Computed values

tetragonal K2PdCl4 (001) covered by tetragonal Ti5Si4 (001) by r²SCAN+rVV10 → closest atomic contact across the interface 2.34 Å, interface dipole 1.36 eV
tetragonal Bi2O2Se (103) covered by cubic NbIr3 (110) by r²SCAN+rVV10 → closest atomic contact across the interface 2.06 Å
cubic LaAlO3 (110) covered by tetragonal TiAl (110) by r²SCAN+rVV10 → closest atomic contact across the interface 1.89 Å, interface dipole 0.75 eV
tetragonal MgGeP2 (001) covered by cubic MgAl2O4 (100) by r²SCAN+rVV10 → closest atomic contact across the interface 1.83 Å
tetragonal Ca4Sb2O (001) covered by tetragonal MoSi2 (001) by r²SCAN+rVV10 → closest atomic contact across the interface 3.11 Å, interface dipole 1.44 eV
rhombohedral KErTe2 (10-14) covered by cubic SiC2N4 (110) by r²SCAN+rVV10 → closest atomic contact across the interface 2.24 Å
orthorhombic ZnGeN2 (010) covered by cubic ScPt (110) by r²SCAN+rVV10 → closest atomic contact across the interface 1.96 Å, interface dipole -1.40 eV
tetragonal Bi2O2Se (101) covered by cubic SiC2N4 (110) by r²SCAN+rVV10 → closest atomic contact across the interface 2.55 Å
cubic Cu3NbS4 (110) covered by orthorhombic LaRh (010) by r²SCAN+rVV10 → closest atomic contact across the interface 2.25 Å, interface dipole -2.65 eV
cubic CoCr2O4 (110) covered by orthorhombic Cu2SnTe3 (010) by r²SCAN+rVV10 → closest atomic contact across the interface 1.95 Å, interface dipole -0.293 eV
hexagonal Si3N4 (0001) covered by hexagonal Hf5Ge3 (0001) by r²SCAN+rVV10 → closest atomic contact across the interface 2.13 Å, interface dipole -1.22 eV
rhombohedral RbDyS2 (10-14) covered by cubic ScAl3 (110) by r²SCAN+rVV10 → closest atomic contact across the interface 2.40 Å, interface dipole 1.08 eV
tetragonal NbBO4 (100) covered by cubic Al (110) by r²SCAN+rVV10 → closest atomic contact across the interface 1.77 Å, interface dipole -0.808 eV
Fm-3m Ac(111) on P63mc CdBr2(0001) [4H polytype] by r²SCAN+rVV10 → closest atomic contact across the interface 3.28 Å, interface dipole -1.36 eV
rhombohedral Y6WO12 (10-11) covered by cubic Ni (111) by r²SCAN+rVV10 → closest atomic contact across the interface 2.00 Å, interface dipole 1.60 eV
tetragonal SnO (001) covered by cubic InP (100) by r²SCAN+rVV10 → closest atomic contact across the interface 2.40 Å
cubic CoCr2O4 (100) covered by cubic MgAl2O4 (100) by r²SCAN+rVV10 → closest atomic contact across the interface 1.90 Å
I41md TaAs(001) on P63/mmc RhTe(10-10) by r²SCAN+rVV10 → closest atomic contact across the interface 2.47 Å
trigonal CaMg2Bi2 (0001) covered by hexagonal La (0001), coincidence cell 2 by r²SCAN+rVV10 → closest atomic contact across the interface 3.19 Å, interface dipole 0.306 eV
P3221 SiO2(01-11) on P-4m2 AlInAs2(100) [zincblende (110)] by r²SCAN+rVV10 → closest atomic contact across the interface 1.72 Å
cubic ZnSe (100) covered by hexagonal WN (10-12) by r²SCAN+rVV10 → closest atomic contact across the interface 2.48 Å, interface dipole -1.83 eV
rhombohedral NaScO2 (0001) covered by hexagonal Cr2AlC (10-10) by r²SCAN+rVV10 → closest atomic contact across the interface 1.81 Å, interface dipole 3.54 eV
tetragonal Cu2ZnSnSe4 (100) covered by hexagonal Hf (10-11) by r²SCAN+rVV10 → closest atomic contact across the interface 2.57 Å, interface dipole -1.28 eV
tetragonal HfSiO4 (110) covered by cubic Th (111) by r²SCAN+rVV10 → closest atomic contact across the interface 2.33 Å, interface dipole -0.46 eV